## RaB2H6 [No. 160]
DFT (r2SCAN) results
conventional cell volume (hexagonal axes): 323.0 Å³
number of atoms in the cell: 27

## CdHgZn2Se4 [No. 156]
Stillinger-Weber (force field) results
conventional cell volume: 201.4 Å³
number of atoms in the cell: 8

## RhCo [No. 166]
DFT (PBEsol) results
conventional cell volume (hexagonal axes): 73.31 Å³
number of formula units Z: 3
volume per atom: 12.22 Å³

## Nb3Ru [No. 12]
DFT (r2SCAN) results
conventional cell volume: 133.7 Å³
number of atoms in the cell: 8

## fluorite-type nickel disilicide
DFT (PBEsol) results
conventional cell volume (Z = 4): 156.6 Å³
volume per atom: 13.05 Å³

## Sn3S5Se [No. 156]
DFT (LDA) results
conventional cell volume (9 atoms): 197.5 Å³

## Lu3TaO4N2 [No. 1]
hybrid DFT (HSE06) results
conventional cell volume: 271.2 Å³
number of formula units Z: 2

## Sr(OH)F (strontium hydroxyfluoride) [No. 186]
r2SCAN+rVV10 results
conventional cell volume (Z = 2): 103.5 Å³

## Cs2PdSe8 [No. 142]
BLYP results
conventional cell volume: 3652 Å³
number of atoms in the cell: 88

## Dy9H11S8 [No. 166]
r2SCAN+rVV10 results
conventional cell volume (hexagonal axes, 168 atoms): 2412 Å³
volume per atom: 14.36 Å³

## NbC (niobium monocarbide) [No. 187]
hybrid DFT (HSE06) results
conventional cell volume: 22.79 Å³
number of atoms in the cell: 2
volume per atom: 11.40 Å³

## Nb2Cr3Mo [No. 166]
PET-OMat-S (machine-learned potential) results
conventional cell volume (hexagonal axes): 267.3 Å³
number of formula units Z: 3